We ran r2SCAN on Ga8SbP7 in F-43m and found that its cell volume (64 atoms) is 1359 Å³.
We ran r2SCAN on Ba$_{4}$Sb$_{2}$O in P4/nmm, tetragonal and found that its cell volume (Z = 2) is 540.1 Å³ and its volume per atom is 38.58 Å³.